Calculated properties

Q: What does SevenNet-l3i5 (machine-learned potential) give for Cd<sub>2</sub>MgS<sub>3</sub> (space group Imm2)?
A: The cell volume (Z = 2) is 301.1 Å³ and the volume per atom is 25.09 Å³.

Task: estimate the r²SCAN result for Mo2Co3Pt (space group P-6m2).
Answer: cell volume 79.78 Å³ and number of formula units Z 1

Task: estimate the GGA-PBEsol result for AgKO<sub>4</sub>Y<sub>2</sub> (space group C2/m).
Answer: cell volume 237.0 Å³ and number of formula units Z 2

Q: What does r²SCAN give for B<sub>6</sub>Ti<sub>2</sub>W (space group P6/mmm)?
A: The cell volume is 76.59 Å³, the number of atoms in the cell is 9 and the volume per atom is 8.510 Å³.

Q: What does r²SCAN give for FeGa<sub>3</sub>V<sub>12</sub> (space group Pmmm)?
A: The cell volume (Z = 1) is 211.0 Å³ and the volume per atom is 13.19 Å³.

Q: What does r²SCAN+rVV10 give for C8H16Cl6O5Re2 (space group P-1)?
A: The cell volume is 884.3 Å³ and the number of formula units Z is 2.

Q: What does SevenNet-0 (machine-learned potential) give for Cl<sub>6</sub>GaY (space group R-3)?
A: The cell volume (hexagonal axes, Z = 3) is 627.7 Å³.

Task: estimate the r²SCAN result for Li<sub>2</sub>MoTe<sub>3</sub> (space group P-1).
Answer: cell volume 1870 Å³ and number of formula units Z 12

Q: What does PET-OMat-S (machine-learned potential) give for PdZnO2 (space group R-3m)?
A: The cell volume (hexagonal axes) is 143.7 Å³ and the number of atoms in the cell is 12.

Task: estimate the r²SCAN result for potassium digermanate (space group P-43m).
Answer: cell volume 342.0 Å³, number of formula units Z 2 and volume per atom 19.00 Å³

Q: What does r²SCAN give for In2AlN3 (space group Imm2)?
A: The cell volume is 164.1 Å³, the number of formula units Z is 2 and the volume per atom is 13.67 Å³.

Task: estimate the r²SCAN result for I<sub>3</sub>KP<sub>2</sub>Sr<sub>4</sub> (space group P-3m1).
Answer: cell volume 363.2 Å³ and number of atoms in the cell 10

Task: estimate the MEAM (force field) result for Pt<sub>8</sub>Ti (space group I4/mmm).
Answer: cell volume 272.9 Å³, number of formula units Z 2 and volume per atom 15.16 Å³

Task: estimate the r²SCAN result for Ag<sub>2</sub>GeS<sub>3</sub> (space group Cc).
Answer: cell volume (24 atoms) 533.5 Å³

Q: What does SevenNet-l3i5 (machine-learned potential) give for CoMo<sub>6</sub>Nb<sub>2</sub> (space group C2/m)?
A: The cell volume is 283.4 Å³ and the number of atoms in the cell is 18.

Task: estimate the GGA-PBEsol result for Ag<sub>5</sub>Ba (space group P6/mmm).
Answer: cell volume 129.8 Å³ and number of atoms in the cell 6

Q: What does WC give for C<sub>2</sub>SiZr (space group P6<sub>3</sub>mc)?
A: The cell volume is 105.4 Å³ and the number of atoms in the cell is 8.

Task: estimate the PET-OMat-S (machine-learned potential) result for Cu<sub>2</sub>MnSb (space group Fm-3m).
Answer: cell volume 250.6 Å³, number of atoms in the cell 16 and volume per atom 15.66 Å³

Task: estimate the SevenNet-0 (machine-learned potential) result for orthorhombic barium vanadium trisulfide.
Answer: cell volume (Z = 4) 449.4 Å³ and volume per atom 22.47 Å³

Q: What does optB88-vdW give for Mo<sub>6</sub>PtSn (space group Pm-3)?
A: The cell volume is 130.8 Å³ and the number of formula units Z is 1.

Q: What does r²SCAN give for AlCo<sub>5</sub>IrMo (space group Amm2)?
A: The cell volume is 186.0 Å³ and the number of atoms in the cell is 16.

Q: What does HISS give for L12 NbRu<sub>3</sub>?
A: The cell volume (Z = 1) is 56.44 Å³.

Task: estimate the BEEF-vdW result for half-Heusler PtSnZr.
Answer: cell volume (12 atoms) 266.4 Å³ and volume per atom 22.20 Å³

Task: estimate the r²SCAN result for ThIr2Zn3 (space group P6/mmm).
Answer: cell volume (6 atoms) 103.7 Å³ and volume per atom 17.28 Å³

Q: What does PET-MAD-S 1.6 (machine-learned potential) give for Li2InAlSeS3 (space group P1)?
A: The cell volume (8 atoms) is 177.0 Å³ and the volume per atom is 22.13 Å³.

Task: estimate the r²SCAN result for F<sub>6</sub>TlV (space group R-3).
Answer: cell volume (hexagonal axes, 24 atoms) 358.3 Å³

Task: estimate the GGA-PBEsol result for Ge<sub>11</sub>Sn (space group P3m1).
Answer: cell volume 285.1 Å³ and number of formula units Z 1

Q: What does r²SCAN give for aluminium trichloride (space group R-3c)?
A: The cell volume (hexagonal axes) is 488.8 Å³ and the number of formula units Z is 6.

Q: What does rigid-ion Morse (force field) give for GeO<sub>6</sub>SnZn<sub>2</sub> (space group C2/m)?
A: The cell volume (20 atoms) is 229.9 Å³ and the volume per atom is 11.49 Å³.

Task: estimate the GGA-PBE result for Cd<sub>2</sub>SSe<sub>3</sub>Zn<sub>2</sub> (space group Pm).
Answer: cell volume 204.6 Å³ and number of atoms in the cell 8

Q: What does GGA-PBEsol give for Cu<sub>4</sub>Ge<sub>2</sub>Zr<sub>3</sub> (space group P-62m)?
A: The cell volume is 139.6 Å³ and the number of atoms in the cell is 9.

Q: What does rev-vdW-DF2 give for BrClH<sub>4</sub>Hg<sub>2</sub>N<sub>2</sub> (space group Pmm2)?
A: The cell volume is 160.0 Å³, the number of atoms in the cell is 10 and the volume per atom is 16.00 Å³.